Computed values

* hexagonal ZrSi2 (zirconium disilicide) [P6422]: MS-PBEl unit cell volume (9 atoms) 149.5 Å³
* Sr2HgSbAs [Cmc21]: r2SCAN+rVV10 unit cell volume 614.0 Å³, number of formula units Z 4
* orthorhombic SnCdRbCsTe4 [I222]: r2SCAN unit cell volume 625.7 Å³, number of formula units Z 2
* rhombohedral UTh2Y2O10 [R-3m]: r2SCAN unit cell volume (hexagonal axes) 609.8 Å³, number of atoms in the cell 45
* Ti2Ta3W [P-1]: r2SCAN unit cell volume (Z = 2) 207.6 Å³, volume per atom 17.30 Å³
* orthorhombic PdBiLaS5 [Pca21]: r2SCAN+rVV10 unit cell volume (Z = 4) 701.8 Å³
* orthorhombic HfMgB4 [Immm]: r2SCAN unit cell volume 117.4 Å³, number of atoms in the cell 12
* beta-divanadium nitride: PET-OMat-S (machine-learned potential) unit cell volume 94.97 Å³, number of atoms in the cell 9, volume per atom 10.55 Å³
* YSc2Rh [Pnma]: PBEsol unit cell volume (16 atoms) 357.9 Å³, volume per atom 22.37 Å³
* orthorhombic Zr2SrBaO6 [Pmm2]: SevenNet-l3i5 (machine-learned potential) unit cell volume 151.4 Å³, number of formula units Z 1
* cubic Sc3BTl [Pm-3m]: PBE unit cell volume 103.3 Å³, number of atoms in the cell 5, volume per atom 20.65 Å³
* orthorhombic KAuO2 (potassium aurate(III)) [Cmcm]: r2SCAN+rVV10 unit cell volume (16 atoms) 289.4 Å³